Calculated properties

Formula & Symmetry & Theory & Result \\
\hline
gold dioxide & I4_1/amd & DFT-r2SCAN & cell volume V 164.2 Å³; number of formula units Z 4 \\
Au & Fm-3m & EAM (force field) & volume of the unit cell 67.42 Å³; number of atoms in the cell 4; volume per atom 16.86 Å³ \\